Computed values

[DFT-HSE06] amorphous Ga2O3, interstitial Cl, mean over sites (remark: this method missed its lab check; a learned potential made the glass; only 1 of 6 sites gave a value): vertical charge transition level above the VBM, charge 0 to +1 = -0.35 eV, vertical transition level (0 → +1), depth below the conduction band minimum = 4.22 eV, vertical charge transition level above the VBM, charge -1 to 0 = 0.14 eV, vertical transition level (-1 → 0), depth below the conduction band minimum = 3.73 eV
[DFT-HSE06] amorphous Y₂O₃, silicon dopant on an oxygen site (SiO), mean over sites (remark: this method missed its lab check; a learned potential made the glass; often inside a band): vertical charge transition level above the VBM, charge 0 to -1 = 5.43 eV, vertical transition level (0 → -1), depth below the conduction band minimum = -0.20 eV
[DFT-HSE06] amorphous La₂O₃, manganese dopant on a lanthanum site (MnLa), mean over sites (remark: this method missed its lab check; a learned potential made the glass): vertical charge transition level above the VBM, charge +2 to +1 = 2.51 eV, vertical transition level (+2 → +1), depth below the conduction band minimum = 2.24 eV, vertical charge transition level above the VBM, charge +1 to 0 = 3.53 eV, vertical transition level (+1 → 0), depth below the conduction band minimum = 1.23 eV, vertical charge transition level above the VBM, charge 0 to -1 = 4.42 eV, vertical transition level (0 → -1), depth below the conduction band minimum = 0.34 eV
[DFT-HSE06] amorphous HfO2, interstitial C, mean over sites (remark: this method missed its lab check; a learned potential made the glass; only 3 of 6 sites gave a value): vertical charge transition level above the VBM, charge +2 to +1 = 5.11 eV, vertical transition level (+2 → +1), depth below the conduction band minimum = 0.57 eV